First-principles data

We ran r2SCAN on La₅Ag₄Cd [#123] ((001)-plane biaxial strain: +2%) and found that its average volume per atom is 28.7 Å³ per atom.
We ran r2SCAN on Mn₃Rh₁₃ [#38] and found that its mean Bader effective charge QB of Mn is 0.84 e and its mean Bader effective charge QB of Rh is -0.19 e.
When Li₂LaYTe₄ [#10] is calculated with LDA (remark: doubtful), the electron effective mass is 0.37 m₀.
We ran r2SCAN+rVV10 on the 121Sb Mössbauer spectrum of Sr₂SbAs₂ [#127] and found that its antimony isomer shift referenced to InSb is -3.13 mm/s, its Sb quadrupole interaction eQV_zz is 14.61 mm/s, its principal EFG component Vzz at the Sb site is -33.3 ×10²¹ V/m² and its Sb-site field-gradient asymmetry parameter is 0.00.
When the 99Ru Mössbauer spectrum of La6Ru2Zn [C2/m] is calculated with r2SCAN, the chemical isomer shift of Ru relative to ruthenium metal is -0.07 mm/s, the Ru quadrupole interaction eQV_zz is 1.19 mm/s, the principal EFG component Vzz at the Ru site is 15.4 ×10²¹ V/m² and the Ru-site field-gradient asymmetry parameter is 0.15.
When electrons in BaAgF5 [P-1] is calculated with HSE06 + SOC (remark: The electrons are so heavy that they may hop rather than move in bands, which the calculation assumes), the peak relaxation-time-normalized power factor at 300 K is 5.6 ×10¹⁰ W/(m K² s), the peak relaxation-time-normalized power factor at 600 K is 4.9 ×10¹⁰ W/(m K² s) and the peak relaxation-time-normalized power factor at 900 K is 4.1 ×10¹⁰ W/(m K² s).
When TaPt₇ [#225] is calculated with r2SCAN, the formation energy is -0.34 eV per atom.
When Mn2Fe5Pd [Imm2] is calculated with PBEsol (remark: not the ground state), the calculated bandgap is 0.00 eV.
We ran HSE06 on an Ag₃P₁₁(201̄) slab [#8] (top layer 2 P, then Ag, from the bulk band edges) and found that its E_vac − E_CBM is 3.53 eV.
We ran PET-OMat-S (machine-learned potential) on Pt₇Au [#225] and found that its lowest optical phonon frequency at Γ (imaginary shown as negative) is 73.88 1/cm.
We ran r2SCAN on ScNb₂Al [#123] and found that its interband imaginary permittivity ε″ at 3 eV is 18 and its interband imaginary permittivity ε″ at 5 eV is 6.6.
We ran PBEsol on Rb2Ag2ZrSe4 [C222] and found that its electron effective mass is 0.32 m₀.
When RbK₃Mn₂F₁₂ [#115] is calculated with HSE06, the max abs(m) in Mn atomic spheres is 2.53 μB.
We ran r2SCAN+U on SrNi(SO₄)₂ [#148] and found that its principal EFG component Vzz at the Sr site is 2.48 ×10²¹ V/m², its Sr-site field-gradient asymmetry parameter is 0.00, its magnitude of CQ(Sr) is 18.3 MHz, its highest nuclear quadrupole resonance frequency of strontium is 3.05 MHz, its principal EFG component Vzz at the Ni site is -0.56 ×10²¹ V/m² and its Ni-site field-gradient asymmetry parameter is 0.00.
When LaSc₃Pt₂ [#26] is calculated with r2SCAN, the average volume per atom is 22.4 Å³ per atom.
When Ba vacancy in Ba2InGaO5 [Imma] (in the growth that favours it most) is calculated with r2SCAN with HSE06 band edges (remark: further charges may be stable), the charge-state -1 formation energy (EF at the VB maximum) is 4.04 eV and the charge-state -2 formation energy (EF at the VB maximum) is 4.65 eV.
When Cs₂MnF₅ [#123] is calculated with HSE06 (remark: not the ground state), the calculated energy separation between the highest filled and lowest empty states is 3.214 eV and the maximum local spin moment is 3.768 μB.
We ran HSE06 on a neutral N vacancy (site 1 of 3) in Hf5ZrC3N3 [P3m1] (36-atom cell) and found that its density of states N(E) averaged over approximately EF ± 0.4 eV is 0.199 states/eV per atom.
When Sr2LuSbO6 [C2/m] is calculated with r2SCAN shifted to the HSE06 gap, the refractive index n along [010] at λ = 589 nm is 1.91, the refractive index at 589 nm for light polarized almost perpendicular to the bc plane is 1.91 and the index of refraction at 589 nm for light polarized 4° from the c-axis is 1.93.
When the neutral Hf vacancy (V_Hf) in Ca₆HfO₈ [#225] (hafnium-rich environment) is calculated with r2SCAN, the energy of formation is 16.49 eV.
We ran r2SCAN+rVV10 with HSE06 band edges on orthorhombic BiInO₃(100) on cubic CdTe(110) and found that its valence band offset (BiInO₃ relative to CdTe) is -1.67 eV.
We ran r2SCAN on LaScMnGe₂ [#119] and found that its principal EFG component Vzz at the La site is -2.10 ×10²¹ V/m², its La-site field-gradient asymmetry parameter is 0.00, its magnitude of CQ(La) is 10.5 MHz, its highest nuclear quadrupole resonance frequency of lanthanum is 2.24 MHz, its principal EFG component Vzz at the Sc site is -1.12 ×10²¹ V/m² and its Sc-site field-gradient asymmetry parameter is 0.00.
We ran r2SCAN with HSE06 band edges on F on S's site in SrCuSF [P4/nmm] and found that its PL FWHM (300 K, hole capture, initial charge 0) is 0.54 eV.
When Ca₃ZnMnO₆ [#167] (absolute temperature 300 K) is calculated with r2SCAN+U, the median heat-carrier MFP is 14 nm, the median group speed of heat-conducting phonon modes is 3.7 km/s and the thermal-conductivity-weighted median phonon lifetime is 3.8 ps.